Simulation summary

Within r2SCAN with HSE06 band edges, the point defect V_Li in Li2SrGeS4 [I-42m, #121] (in the growth environment that most promotes this defect) (remark: further charges may be stable) is found to have an E_f(q = +3, E_F = E_VBM) of 1.02 eV, an E_f(q = +1, E_F = E_VBM) of 0.87 eV, an E_f(q = 0, E_F = E_VBM) of 1.06 eV and an E_f(q = -1, E_F = E_VBM) of 1.74 eV.
Within r2SCAN with HSE06 band edges, the point defect N_S in Zn3BeS4 [I-42m, #121] (in the growth environment that most promotes this defect) (remark: further charges may be stable) is found to have an E_f(q = +1, E_F = E_VBM) of 2.75 eV and an E_f(q = -1, E_F = E_VBM) of 3.76 eV.
Within r2SCAN+rVV10 with HSE06 band edges, the point defect S_Se in trigonal Se (in the growth environment that most promotes this defect) is found to have an E_f(q = 0, E_F = E_VBM) of 0.14 eV, an E_f(q = -1, E_F = E_VBM) of 2.04 eV and an E_f(q = -2, E_F = E_VBM) of 3.12 eV.
The point defect Se_W in WSeS [P-6m2, #187] (Wyckoff position 1d (1/3, 2/3, 0.5), most favorable growth conditions for the defect) was studied in r2SCAN+rVV10 with HSE06 band edges, where its E_f(q = 0, E_F = E_VBM) equals 3.60 eV, its E_f(q = -1, E_F = E_VBM) equals 4.58 eV and its E_f(q = -2, E_F = E_VBM) equals 6.06 eV.
Within r2SCAN with HSE06 band edges, the point defect V_I in NdBi2O4I [P4/mmm, #123] (in the growth environment that most promotes this defect) is found to have an E_f(q = +1, E_F = E_VBM) of -1.55 eV and an E_f(q = 0, E_F = E_VBM) of 0.49 eV.
Within r2SCAN+rVV10 with HSE06 band edges, the point defect Se_S in ordered CdTe0.25Se0.25S0.5 [I-42m, #121] (in the growth environment that most promotes this defect) is found to have an E_f(q = 0, E_F = E_VBM) of -0.02 eV.
The point defect Te_i in NaCl-type BaTe (in the growth environment that most promotes this defect) was studied in r2SCAN+rVV10 with HSE06 band edges, where its E_f(q = +2, E_F = E_VBM) equals 1.13 eV, its E_f(q = +1, E_F = E_VBM) equals 1.40 eV, its E_f(q = 0, E_F = E_VBM) equals 1.69 eV, its E_f(q = -1, E_F = E_VBM) equals 4.25 eV and its E_f(q = -2, E_F = E_VBM) equals 6.46 eV.
Within r2SCAN with HSE06 band edges, N on O's site in MgCdO2 [R-3m] (in the growth that favours it most) is found to have an E_f(q = +2, E_F = E_VBM) of 1.86 eV, an E_f(q = 0, E_F = E_VBM) of 3.69 eV and an E_f(q = -1, E_F = E_VBM) of 5.48 eV.
Within r2SCAN with HSE06 band edges, the point defect Sr_Ag in AgScSe2 [P-3m1, #164] (in the growth environment that most promotes this defect) is found to have an E_f(q = +1, E_F = E_VBM) of 0.39 eV and an E_f(q = 0, E_F = E_VBM) of 1.90 eV.
Within r2SCAN with HSE06 band edges, the point defect La_Sr in SrGa2O4 [P2_1, #4] (Wyckoff 2a (0.2, 0, 0.04), at the chemical potential limit that most favors the defect) is found to have an E_f(q = +1, E_F = E_VBM) of -3.24 eV, an E_f(q = 0, E_F = E_VBM) of 1.51 eV and an E_f(q = -1, E_F = E_VBM) of 6.31 eV.
Within r2SCAN+rVV10 with HSE06 band edges, the point defect N_Se in Zn3TeSe2 [Cc, #9] (Wyckoff 4a (0.39, 0.25, 0.63), at the chemical potential limit that most favors the defect) is found to have an E_f(q = 0, E_F = E_VBM) of 2.47 eV and an E_f(q = -1, E_F = E_VBM) of 2.53 eV.
Within r2SCAN with HSE06 band edges, the point defect Mn_Ga in GaN (in the growth environment that most promotes this defect) is found to have an E_f(q = -1, E_F = E_VBM) of 3.31 eV.
The point defect Ga_Ca in Ca3Ga2N4 [C2/c, #15] (4e site at (0, 0.1, 0.25), most favorable growth conditions for the defect) was studied in r2SCAN with HSE06 band edges, where its E_f(q = +1, E_F = E_VBM) equals 0.56 eV, its E_f(q = 0, E_F = E_VBM) equals 2.62 eV and its E_f(q = -1, E_F = E_VBM) equals 4.77 eV.
Within r2SCAN with HSE06 band edges, the point defect V_S in Cu2CdGeSe3S [Cm, #8] (in the growth environment that most promotes this defect) (remark: further charges may be stable) is found to have an E_f(q = 0, E_F = E_VBM) of 1.48 eV.
The point defect F_Te in ordered CuAlTe1.5S0.5 [C2, #5] (Wyckoff 2a (0, 0.73, 0), at the chemical potential limit that most favors the defect) was studied in r2SCAN+rVV10 with HSE06 band edges, where its E_f(q = +1, E_F = E_VBM) equals 1.50 eV, its E_f(q = 0, E_F = E_VBM) equals 2.89 eV and its E_f(q = -1, E_F = E_VBM) equals 3.92 eV.
Within r2SCAN with HSE06 band edges, the point defect Mg_Al in ZnInAlO4 [Cmcm, #63] (in the growth environment that most promotes this defect) (remark: further charges may be stable) is found to have an E_f(q = 0, E_F = E_VBM) of 1.31 eV and an E_f(q = -1, E_F = E_VBM) of 2.71 eV.
The point defect V_Te in Cu2ZnSiTeS3 [Cm, #8] (in the growth environment that most promotes this defect) was studied in r2SCAN with HSE06 band edges (remark: further charges may be stable), where its E_f(q = 0, E_F = E_VBM) equals 2.04 eV and its E_f(q = -2, E_F = E_VBM) equals 4.66 eV.
The point defect N_O in Y2MoO3(SeO3)3 [P-1, #2] (2i site, fractional coordinates 0.08, 0.6, 0.38, growth regime where this defect forms most readily) was studied in r2SCAN with HSE06 band edges, where its E_f(q = +1, E_F = E_VBM) equals 2.84 eV, its E_f(q = 0, E_F = E_VBM) equals 4.27 eV and its E_f(q = -1, E_F = E_VBM) equals 6.21 eV.
The point defect H_i in BaSr2As2 [P-3m1, #164] (in the growth environment that most promotes this defect) was studied in r2SCAN+rVV10 with HSE06 band edges, where its E_f(q = +1, E_F = E_VBM) equals 0.21 eV and its E_f(q = -1, E_F = E_VBM) equals 2.23 eV.
The point defect La_Ca in Ca3WO6 [R-3, #148] (in the growth environment that most promotes this defect) was studied in r2SCAN with HSE06 band edges (remark: further charges may be stable), where its E_f(q = +1, E_F = E_VBM) equals -3.31 eV and its E_f(q = 0, E_F = E_VBM) equals 0.44 eV.
Within r2SCAN with HSE06 band edges, the point defect Tb_Sr in Sr2VN3 [C2/c, #15] (8f site at (0.25, 0.11, 0.42), most favorable growth conditions for the defect) (remark: further charges may be stable) is found to have an E_f(q = +1, E_F = E_VBM) of -1.77 eV and an E_f(q = 0, E_F = E_VBM) of 0.73 eV.
The point defect V_Zn in ordered ZnTe0.5S0.5 [Cm, #8] (Wyckoff 2a (0.23, 0, 0.75), at the chemical potential limit that most favors the defect) was studied in r2SCAN with HSE06 band edges, where its E_f(q = +2, E_F = E_VBM) equals 1.88 eV, its E_f(q = -1, E_F = E_VBM) equals 2.13 eV and its E_f(q = -2, E_F = E_VBM) equals 2.82 eV.
Within r2SCAN with HSE06 band edges, the point defect Er_Ca in CaZn3O4 [Cm, #8] (in the growth environment that most promotes this defect) is found to have an E_f(q = +1, E_F = E_VBM) of -2.63 eV and an E_f(q = 0, E_F = E_VBM) of 0.35 eV.
Within r2SCAN with HSE06 band edges, the point defect Tl_Li in Li5TlO4 [P4_2/nmc, #137] (8f site at (0.12, 0.88, 0.25), most favorable growth conditions for the defect) (remark: further charges may be stable) is found to have an E_f(q = +2, E_F = E_VBM) of -2.70 eV and an E_f(q = 0, E_F = E_VBM) of 1.75 eV.